Computed values

| formula | space group | case | theory | CBM depth below vacuum [eV] |
|---|---|---|---|---|
| Li6UO6 (hexalithium uranate) | R-3m | (10-11) facet, 10.3 Å thick layer | r2SCAN | 2.56 |
| barium nickel germanide BaNiGe | Pnma | (010) facet, 4.2 Å thick layer | HISS+SOC | 2.06 |